At the r2SCAN level, Sr3Cu2Zn9 in Immm shows a theoretical band gap of 0.00 eV.
At the r2SCAN level, Ni2CrSe4 in Imma shows a theoretical band gap of 0.00 eV.
At the r2SCAN level, LaCuAl in Pnma shows a theoretical band gap of 0.00 eV.
At the rVV10 level, TiPtSTe3 in Pm shows a theoretical band gap of 0.00 eV.
According to HSE06, K2PdPtO4 in Amm2 has a theoretical band gap of 1.59 eV.
According to r2SCAN, Sc6Ga2CN in Fm-3m has a theoretical band gap of 0.00 eV.
At the r2SCAN level, Bi15CuTi15MoO56 in C2 shows a theoretical band gap of 0.46 eV.
According to GAM, the (1 1 0) surface plane of Ti8C3N2 in C2/m (5.1 Å thick layer) has a theoretical band gap of 0.00 eV.